Calculated properties

## IrK3F7 (Cm, #8)
r2SCAN meta-GGA results
nearest neighbours (Ir–F): 1.93 Å
nearest neighbours (K–F): 2.55 Å

## TeSe2 (P2_1, #4)
r2SCAN+rVV10 results
elastic constant (C44): 4.1 GPa
elastic constant (C55): 3.7 GPa
elastic constant (C66): 13.1 GPa
elastic constant (C15): 0.4 GPa
elastic constant (C25): 0.2 GPa
elastic constant (C35): 0.0 GPa

## K3MnU2Se6 (C2/m)
r2SCAN+rVV10 results
energy above hull: 17 meV/atom
cohesive energy: 4.36 eV/atom
density: 5.45 g/cm³
formation energy with spin-orbit coupling: -1.483 eV/atom

## Ga2NbV2 (P4/mbm, #127), -2.4% uniaxial strain along [110]
r2SCAN meta-GGA results
lattice constant a: 6.725 Å
lattice constant c: 3.261 Å
density: 7.530 g/cm³
mean distance to the nearest neighbour: 2.487 Å
shortest distance from Nb to its first shell of neighbours: 2.630 Å
longest distance from Nb to its first shell of neighbours: 3.261 Å

## GaRhTiMg (F-43m, #216)
r2SCAN meta-GGA results
largest shear thickness coupling k2: 1.2 %
largest clamped film e31f: 0.64 C/m²
largest harvesting figure: 1.2 GPa

## clinopyroxene CoCaSi2O6 (010) surface, outermost layer a half layer of O, subsurface Ca
r2SCAN+U results
surface energy: 1.01 J/m²

## AuCuK2Cl6 (I4/mmm, #139)
PBEsol+DMFT results
largest lasting moment of a d shell in the paramagnet: 0.002 μB
largest instantaneous moment of a d shell: 0.265 μB

## NiAs-type BiRh
r2SCAN meta-GGA results
shear modulus: 46.2 GPa
Young's modulus: 124 GPa
Poisson ratio: 0.34
density: 12.3 g/cm³
hydrostatic bulk modulus: 128 GPa
universal anisotropy index: 0.57
lab value: density = 12.65 g/cm³ (pycnometric)

## InGa3N4 (P-43m), electrons
HSE06+SOC results
Seebeck coefficient at 300 K (doping 1e+18 per cm³): -263 μV/K
Seebeck coefficient at 300 K (doping 1e+19 per cm³): -99 μV/K
Seebeck coefficient at 300 K (doping 1e+20 per cm³): -26 μV/K

## Mg17OsS18 (P4/mmm)
r2SCAN+rVV10 results
density: 3.16 g/cm³
energy above competing phases: 76 meV/atom
cohesive energy: 4.19 eV/atom

## GaNiHf (P-62m, #189)
r2SCAN meta-GGA results
density: 11.26 g/cm³
energy above competing phases: -65 meV/atom
cohesive energy: 5.31 eV/atom
states at Fermi level: 0.25 per eV per atom

## TiCo3S5 (P-6m2, #187)
r2SCAN+rVV10 results
net magnetic moment: 0.00 μB per atom